First-principles data

Cs3Hg2CdF9 (P-3m1) | DFT-r2SCAN | G-modulus: 21.2 GPa | modulus of elasticity in tension: 57.2 GPa | ν: 0.35 | volumetric mass density: 6.37 g/cm³ | bulk modulus: 61.9 GPa | elastic anisotropy (universal index): 0.38
IrO2 (110)/YPtSb (110) interface | r²SCAN+rVV10 (remark: this method failed a lab check: work of separation) | ideal work of separation: 2.89 J/m²
K4SiCN4 (C2/m) | mBEEF | volume per atom: 20.7 A^3/atom
MnAsS4 (C2/m) | rVV10 | wavenumber of the lowest-lying optical phonon at the Brillouin zone centre (negative if imaginary): 115.4 1/cm